Computed values

La3TiBi5 [P63/mcm], double counting: fixed, kelvin: 600
functional: PBEsol+DMFT at 600 K with a fixed double counting, paramagnetic
paramagnet's gap by DMFT: 0.0 eV
mass enhancement by DMFT: 1.10
electronic heat capacity coefficient γ by DMFT, per formula unit: 7.9 mJ/(mol K²)
paramagnet's largest lasting local moment along one axis by DMFT: 0.20 μB
largest instantaneous local moment along one axis by DMFT: 1.67 μB